Simulation summary

Compound & Space group & Method & Reflectance (450 nm) [%] & Reflectance (550 nm) [%] & Reflectance (633 nm) [%] & Reflectance (650 nm) [%] \\
\hline
tetragonal SrPd2As2 & P4/mmm, no. 123 & r²SCAN & 38 & 45 & 45 & 44 \\